Computed values

Mg$_{2}$ZnMoN$_{4}$ (space group I-42m, tetragonal) / DFT-r2SCAN / elastic constant (C11) 192 GPa / elastic constant (C12) 111 GPa / elastic constant (C13) 113 GPa / elastic constant (C33) 201 GPa / elastic constant (C44) 83.2 GPa / elastic constant (C66) 89.3 GPa
alpha-FeC$_{2}$O$_{4}$·2H$_{2}$O / r2SCAN+U+rVV10 / elastic constant (C44) 8.3 GPa / elastic constant (C55) 9.9 GPa / elastic constant (C66) 6.7 GPa / elastic constant (C15) 0.4 GPa / elastic constant (C25) 0.2 GPa / elastic constant (C35) 4.3 GPa
Nb$_{6}$WMo$_{5}$ (space group Immm, orthorhombic) / DFT-r2SCAN / elastic constant (C11) 326 GPa / elastic constant (C12) 149 GPa / elastic constant (C13) 212 GPa / elastic constant (C22) 393 GPa / elastic constant (C23) 148 GPa / elastic constant (C33) 326 GPa
CrPS$_{4}$ (space group C2/m, monoclinic) / r2SCAN+rVV10 / elastic constant (C46) 0.0 GPa
BaLa$_{2}$WO$_{7}$ (space group P2$_{1}$/c, monoclinic) / DFT-r2SCAN / elastic constant (C44) 48.6 GPa / elastic constant (C55) 61.8 GPa / elastic constant (C66) 66.3 GPa / elastic constant (C15) -12.8 GPa / elastic constant (C25) -4.2 GPa / elastic constant (C35) -13.5 GPa
FeNi$_{6}$Al (space group P4/mmm, tetragonal) / DFT-r2SCAN / elastic constant (C11) 289 GPa / elastic constant (C12) 163 GPa / elastic constant (C13) 166 GPa / elastic constant (C33) 289 GPa / elastic constant (C44) 153 GPa / elastic constant (C66) 149 GPa
ZnInAlSe$_{4}$ (space group I-4, tetragonal) / r2SCAN+rVV10 and r2SCAN / elastic constant (C16) -1.6 GPa
Ba$_{2}$Pd$_{6}$GaSi (space group C2/m, monoclinic) / DFT-r2SCAN / elastic constant (C46) -13.5 GPa
Ti$_{3}$Te$_{2}$ (space group I4/mmm, tetragonal) / r2SCAN+rVV10 / elastic constant (C11) 154 GPa / elastic constant (C12) 63.0 GPa / elastic constant (C13) 9.7 GPa / elastic constant (C33) 54.6 GPa / elastic constant (C44) 16.5 GPa / elastic constant (C66) 73.0 GPa
PdBr$_{2}$ (space group C2/c, monoclinic) / r2SCAN+rVV10 / elastic constant (C44) 4.7 GPa / elastic constant (C55) 11.4 GPa / elastic constant (C66) 2.9 GPa / elastic constant (C15) 0.2 GPa / elastic constant (C25) -3.1 GPa / elastic constant (C35) 3.2 GPa
SnN2 (space group Pa-3) / DFT-r2SCAN / elastic constant (C11) 410 GPa / elastic constant (C12) 112 GPa / elastic constant (C44) 163 GPa
ThSe$_{2}$I$_{2}$ (space group C2/m, monoclinic) / r2SCAN+rVV10 / elastic constant (C44) 6.6 GPa / elastic constant (C55) 2.7 GPa / elastic constant (C66) 14.2 GPa / elastic constant (C15) -1.1 GPa / elastic constant (C25) -1.2 GPa / elastic constant (C35) -1.1 GPa
Tl$_{2}$Sn$_{2}$Si$_{2}$O$_{7}$ (space group P-3m1, trigonal) / DFT-r2SCAN / elastic constant (C11) 132 GPa / elastic constant (C12) 55.7 GPa / elastic constant (C13) 21.3 GPa / elastic constant (C33) 53.0 GPa / elastic constant (C44) 13.7 GPa / elastic constant (C14) -2.1 GPa
Nb$_{6}$MoFe (space group I4/mmm, tetragonal) / DFT-r2SCAN / elastic constant (C11) 261 GPa / elastic constant (C12) 162 GPa / elastic constant (C13) 134 GPa / elastic constant (C33) 283 GPa / elastic constant (C44) 54.0 GPa / elastic constant (C66) 71.1 GPa
V3CAs (space group Cmcm) / DFT-r2SCAN / elastic constant (C44) 47.4 GPa / elastic constant (C55) 121 GPa / elastic constant (C66) 146 GPa
Mg$_{2}$Au$_{6}$Sn (space group C2/m, monoclinic) / DFT-r2SCAN (remark: elastically unstable) / elastic constant (C46) 11.8 GPa
CuAl (space group Cm) / DFT-r2SCAN / elastic constant (C44) 47.3 GPa / elastic constant (C55) 58.7 GPa / elastic constant (C66) 78.2 GPa / elastic constant (C15) 4.7 GPa / elastic constant (C25) -6.4 GPa / elastic constant (C35) -8.2 GPa
YCuGa2 (space group Cmmm) / DFT-r2SCAN / elastic constant (C44) 60.1 GPa / elastic constant (C55) 53.1 GPa / elastic constant (C66) 68.2 GPa
Mo5Cr3 (space group Cmmm) / DFT-r2SCAN / elastic constant (C11) 436 GPa / elastic constant (C12) 123 GPa / elastic constant (C13) 120 GPa / elastic constant (C22) 375 GPa / elastic constant (C23) 179 GPa / elastic constant (C33) 369 GPa
BiPtTeO6 (space group P-31c) / DFT-r2SCAN / elastic constant (C11) 246 GPa / elastic constant (C12) 137 GPa / elastic constant (C13) 105 GPa / elastic constant (C33) 140 GPa / elastic constant (C44) 59.1 GPa / elastic constant (C15) 14.4 GPa
Zr4BS3 (space group Cmmm) / DFT-r2SCAN / elastic constant (C11) 219 GPa / elastic constant (C12) 53.5 GPa / elastic constant (C13) 121 GPa / elastic constant (C22) 264 GPa / elastic constant (C23) 53.3 GPa / elastic constant (C33) 237 GPa
Cu$_{8}$Ga (space group I4/mmm, tetragonal) / DFT-r2SCAN / elastic constant (C11) 255 GPa / elastic constant (C12) 77.7 GPa / elastic constant (C13) 139 GPa / elastic constant (C33) 193 GPa / elastic constant (C44) 84.4 GPa / elastic constant (C66) 23.1 GPa
Zr$_{3}$Cu$_{4}$Si$_{4}$ (space group Immm, orthorhombic) / DFT-r2SCAN / elastic constant (C11) 278 GPa / elastic constant (C12) 118 GPa / elastic constant (C13) 86.1 GPa / elastic constant (C22) 257 GPa / elastic constant (C23) 78.5 GPa / elastic constant (C33) 310 GPa
NaAl(SeO$_{4}$)$_{2}$ (space group C2/m, monoclinic) / DFT-r2SCAN / elastic constant (C44) 37.3 GPa / elastic constant (C55) 22.2 GPa / elastic constant (C66) 49.4 GPa / elastic constant (C15) -11.7 GPa / elastic constant (C25) -8.5 GPa / elastic constant (C35) -5.7 GPa